Calculated properties

At the r²SCAN+rVV10 level, a film of cubic SiC2N4(100) on orthorhombic YF3(010) shows a work of interfacial separation of 0.726 J/m2, a shortest distance across the interface of 1.66 Å and an interface dipole Δ of 1.70 eV.